Simulation summary

Crystal	Space group	Functional	Highest longitudinal-optic (LO) polar mode frequency [cm-1]
Li$_{2}$NbF$_{6}$	P$\bar{3}$1m	r²SCAN and HSE06	661
CdI2-type zirconium diselenide	-	r²SCAN and r²SCAN+rVV10	264
Rb3CoF6	C2/m	r²SCAN+U and HSE06	541
Ba$_{3}$SrMg$_{4}$F$_{16}$	Cm	r2SCAN meta-GGA	577
Zr$_{4}$O$_{5}$N$_{2}$	I4cm	r2SCAN meta-GGA	749
CH$_{5}$MnO$_{4}$P	Pnma	r²SCAN+rVV10 and HSE06	3632
MgMn$_{2}$Se$_{3}$	Immm	r²SCAN and PBEsol+U	269
Sr$_{2}$Sb$_{2}$O$_{7}$ (strontium pyroantimonate)	Imma	r2SCAN meta-GGA	753
ordered Sn$_{0.5}$Ge$_{0.5}$Te	R3m	r²SCAN and r²SCAN+rVV10	186
C$_{12}$H$_{10}$MnN$_{2}$O$_{6}$	C2/c	r²SCAN+rVV10 and HSE06	3479
Sr$_{2}$LaCu$_{2}$GaO$_{7}$	Ima2	r²SCAN and HSE06	720
In$_{2}$S$_{3}$ (indium sulfide)	Cmc2$_{1}$	r²SCAN and r²SCAN+rVV10	381